DFT results

Task: estimate the r2SCAN+rVV10 result for AuPClF3 in Pnma.
Answer: mean Bader charge (Au) 0.20 e, mean Bader charge (P) 2.76 e, mean Bader charge (Cl) -0.52 e and mean Bader charge (F) -0.82 e

Task: estimate the r2SCAN+rVV10 result for CsCu2ICl2 in P21/m.
Answer: mean Bader charge (Cs) 0.86 e, mean Bader charge (Cu) 0.47 e, mean Bader charge (I) -0.37 e and mean Bader charge (Cl) -0.71 e

Q: What does r2SCAN meta-GGA give for NbMnSi in P-62m?
A: The mean Bader charge (Nb) is 0.98 e, the mean Bader charge (Mn) is 0.17 e and the mean Bader charge (Si) is -1.15 e.

Q: What does r2SCAN meta-GGA give for ScIrAl5 in P4/mmm?
A: The mean Bader charge (Sc) is 1.34 e, the mean Bader charge (Ir) is -5.19 e and the mean Bader charge (Al) is 0.77 e.

Task: estimate the r2SCAN meta-GGA result for Fe5Zn3 in Cmmm.
Answer: mean Bader charge (Fe) 0.06 e and mean Bader charge (Zn) -0.10 e

Q: What does r2SCAN meta-GGA give for TiTaGeC in P63mc?
A: The mean Bader charge (Ti) is 1.52 e, the mean Bader charge (Ta) is 1.44 e, the mean Bader charge (Ge) is -0.95 e and the mean Bader charge (C) is -2.01 e.

Task: estimate the r2SCAN meta-GGA result for Ca5SnS6 in C2/m.
Answer: mean Bader charge (Ca) 1.52 e, mean Bader charge (Sn) 1.07 e and mean Bader charge (S) -1.45 e

Q: What does r2SCAN meta-GGA give for LaAgGa2Al4 in P4/mmm?
A: The mean Bader charge (La) is 1.42 e, the mean Bader charge (Ag) is -2.69 e, the mean Bader charge (Ga) is -1.70 e and the mean Bader charge (Al) is 1.17 e.

Task: estimate the r2SCAN meta-GGA result for Au8Ge3Bi3 in C2/m.
Answer: mean Bader charge (Au) -0.45 e, mean Bader charge (Ge) 0.51 e and mean Bader charge (Bi) 0.70 e

Task: estimate the r2SCAN meta-GGA result for Ru2ZnSn in Fm-3m.
Answer: mean Bader charge (Ru) -0.54 e, mean Bader charge (Zn) 0.43 e and mean Bader charge (Sn) 0.65 e

Task: estimate the r2SCAN meta-GGA result for K3RuO5 in P3121.
Answer: mean Bader charge (K) 0.86 e, mean Bader charge (Ru) 2.29 e and mean Bader charge (O) -0.98 e

Q: What does r2SCAN meta-GGA give for Li2LaGdF8 in I-4?
A: The mean Bader charge (Li) is 0.92 e, the mean Bader charge (La) is 2.38 e, the mean Bader charge (Gd) is 2.36 e and the mean Bader charge (F) is -0.82 e.

Q: What does r2SCAN meta-GGA give for La7Zn3N2 in Cmmm?
A: The mean Bader charge (La) is 1.13 e, the mean Bader charge (Zn) is -1.41 e and the mean Bader charge (N) is -1.84 e.

Task: estimate the r2SCAN meta-GGA result for La8IrIn2 in C2/m.
Answer: mean Bader charge (La) 0.75 e, mean Bader charge (Ir) -2.43 e and mean Bader charge (In) -1.78 e

Task: estimate the r2SCAN meta-GGA result for Sc5MgCu4 in P4/mmm.
Answer: mean Bader charge (Sc) 1.39 e, mean Bader charge (Mg) -0.27 e and mean Bader charge (Cu) -1.67 e

Task: estimate the r2SCAN+U result for scheelite-type HoCrO4.
Answer: mean Bader charge (Ho) 2.28 e, mean Bader charge (Cr) 2.15 e and mean Bader charge (O) -1.11 e